Calculated properties

LuRh3IrB4 [P21/m, No. 11]; r2SCAN; D_calc 11.50 g/cc; energy relative to the most stable decomposition products 33 meV per atom; cohesion energy 6.44 eV atom⁻¹; density of states at the Fermi energy 0.42 per eV per atom
PdNiGe2 [Pmn21, No. 31]; r2SCAN; volume per atom 14.8 Å³/atom
ZrCuSi2 [P4/nmm]; r2SCAN+rVV10; ΔE_f -0.56 eV atom⁻¹
CeSiO4 [Cmcm]; the Bethe-Salpeter equation (on r2SCAN's bands); BSE binding energy of the lowest singlet exciton 0.608 eV; splitting between the lowest singlet and the lowest bright exciton 136 meV; total oscillator strength density of the lowest-lying bright exciton 0.39 per nm³; lowest bright exciton oscillator strength for optimally polarised light 1.2 per nm³; exciton singlet–triplet splitting 3.2 meV
SCl6 [R-3, No. 148]; r2SCAN+rVV10; principal component of the electric field gradient at the chlorine nucleus 42.02 10²¹ V/m²; η_Q(Cl) 0.06; chlorine-35 nuclear quadrupole resonance (NQR) frequency 41.53 MHz; ³⁵Cl nuclear quadrupole coupling constant 83.01 MHz
L12 Pt3In [Pm-3m, No. 221], -1.5% equibiaxial strain in (001), other strain components zero; r2SCAN; N(E) within ~0.2 eV of E_F 0.682 states/eV per atom; Fermi velocity averaged over the Fermi surface 4.311 10⁵ m/s; direction-averaged ω_p 5.157 eV; ab-plane unscreened plasma frequency 5.231 eV; bare c-axis plasma frequency ω_p,c 5.004 eV; direction-averaged ρλ 9.378 10⁻¹⁶ Ω m²
zinc-blende ZnS [F-43m], at 12 GPa; AM05; electron effective mass m* 0.20 m0 [measured: ZnS (cubic, F-43m) at ambient pressure: electron mass = 0.34 m_e]
BiSbSe3 [C2/m, No. 12], two-dimensional crystal, 1-layer; PET-OMAD-S+D3(BJ) (machine-learned potential); cleavage energy 0.68 J/m2
PdNiSi2 [Pmc21, No. 26]; PBEsol; ΔE_f -0.60 eV atom⁻¹
Sn2SiO4 [Fd-3m, No. 227]; PBEsol; lowest optical phonon frequency at Γ (imaginary shown as negative) -115.7 cm^-1
CaFeO4 [I41/amd, No. 141]; r2SCAN+U; volume per atom 13.6 Å³/atom
GaS [R-3m], sheet, 4 layers; PBE+D3(BJ); cleavage energy 0.31 J/m2